Within r2SCAN+U, Gd5Mo2O12 (space group P1) is found to have an E_f of -3.27 eV per atom. Within mBEEF, TiNb₂WN₄ (space group No. 25) is found to have a volume per atom of 10.1 Å³ per atom.